DFT results

With rigid-ion Morse (force field), we obtain for rhombohedral iron sesquioxide (No. 167) a unit cell volume (hexagonal axes, Z = 6) of 285.1 Å³.

Calculations on orthorhombic Ga₂N₃Sc (No. 36) with HSE06 yield a unit cell volume (Z = 4) of 294.7 Å³.

Calculations on tetragonal CuIn₃P₂Te₂ (No. 115) with r²SCAN yield a unit cell volume of 223.4 Å³ and a number of atoms in the cell of 8.

Calculations on orthorhombic CdHgPb₆Se₂Te₆ (No. 44) with PBE yield a unit cell volume of 1105 Å³, a number of atoms in the cell of 32 and a volume per atom of 34.53 Å³.

Calculations on tetragonal BaBr₂F₂Pb (No. 99) with HSE06 yield a unit cell volume (Z = 1) of 144.5 Å³.

With HSE06, we obtain for rhombohedral As₂K₄LiRb (No. 166) a unit cell volume (hexagonal axes) of 800.3 Å³, a number of atoms in the cell of 24 and a volume per atom of 33.35 Å³.

Calculations on cubic AlMoTi₂ (No. 225) with PBEsol yield a unit cell volume (16 atoms) of 248.6 Å³.

With r2SCAN+rVV10, we obtain for monoclinic BrC₄I₃Y₄ (No. 8) a unit cell volume of 570.5 Å³ and a number of formula units Z of 2.

With r2SCAN+U, we obtain for triclinic AgF₆HMn (No. 1) a unit cell volume (9 atoms) of 112.0 Å³.

Calculations on tetragonal CaCs₂H₄ (No. 139) with r²SCAN yield a unit cell volume (14 atoms) of 327.3 Å³.

Calculations on skutterudite CoAs3 (Im-3) with LAK yield a unit cell volume of 580.2 Å³, a number of formula units Z of 8 and a volume per atom of 18.13 Å³.

Calculations on orthorhombic Mo₃W₁₃ (No. 38) with r²SCAN yield a unit cell volume of 507.5 Å³ and a number of formula units Z of 2.

With r2SCAN+rVV10, we obtain for tetragonal In₃MgTe₄ (No. 121) a unit cell volume of 475.7 Å³ and a number of formula units Z of 2.

With r²SCAN, we obtain for monoclinic Al₂O₈PV (No. 5) a unit cell volume (Z = 2) of 389.3 Å³.

With PET-MAD-S 1.6 (machine-learned potential), we obtain for tetragonal InN₂Y (No. 123) a unit cell volume (Z = 1) of 54.97 Å³ and a volume per atom of 13.74 Å³.

With r²SCAN, we obtain for orthorhombic BH₅Mg (No. 22) a unit cell volume (Z = 8) of 794.1 Å³.

With r²SCAN, we obtain for triclinic AsMg₂P₇ (No. 1) a unit cell volume of 200.9 Å³ and a number of atoms in the cell of 10.

With LAK, we obtain for t-elemental selenium a unit cell volume (3 atoms) of 94.07 Å³.

Calculations on hexagonal cesium magnesium triiodide (No. 194) with LDA yield a unit cell volume (Z = 2) of 362.6 Å³.

Calculations on monoclinic Nb₂PdS₃Se₃ (No. 8) with rVV10 yield a unit cell volume (18 atoms) of 386.4 Å³.

Calculations on cubic O₆PbRu₂Sr (No. 225) with PBEsol yield a unit cell volume (Z = 4) of 483.4 Å³.

With r2SCAN+U, we obtain for triclinic K₂MgNp₃O₁₂ (No. 2) a unit cell volume (Z = 1) of 317.3 Å³ and a volume per atom of 17.63 Å³.

Calculations on CdCN2 (C2/m) with r²SCAN yield a unit cell volume (Z = 2) of 106.5 Å³.

Calculations on wurtz-kesterite Li₂Se₄SnZn with r2SCAN0 yield a unit cell volume (16 atoms) of 393.9 Å³.

Calculations on rhombohedral Al₃N₄Sc (No. 160) with PBEsol yield a unit cell volume (hexagonal axes) of 273.0 Å³, a number of formula units Z of 3 and a volume per atom of 11.38 Å³.

With r2SCAN+rVV10, we obtain for Cs2NiBi2 (Cmcm) a unit cell volume of 760.4 Å³ and a number of formula units Z of 4.

Calculations on cubic AuInMg (No. 216) with optPBE-vdW yield a unit cell volume (12 atoms) of 279.7 Å³.

Calculations on cubic AcCl₆Cs₂Cu (No. 225) with r2SCAN+rVV10 yield a unit cell volume of 1229 Å³ and a number of formula units Z of 4.

With PBEsol, we obtain for monoclinic AgNaO₂ (No. 12) a unit cell volume (Z = 2) of 104.0 Å³.

With r2SCAN+rVV10, we obtain for trigonal zinc indium selenide (No. 156) a unit cell volume of 182.5 Å³ and a number of atoms in the cell of 7.

Calculations on monoclinic AlGa₂La₃Mg₃Si₃ (No. 5) with r²SCAN yield a unit cell volume (24 atoms) of 568.1 Å³.

Calculations on trigonal Bi₂GeSb₂Te₇ (No. 164) with rev-vdW-DF2 yield a unit cell volume of 392.0 Å³ and a number of atoms in the cell of 12.